First-principles data

* Fe2AlGe in P4/mmm: DFT-LDA (remark: doubtful: it includes the strain energy of another functional's geometry) mixing enthalpy with respect to Pm3̄m FeAl and Pm3̄m FeGe -70.62 meV per atom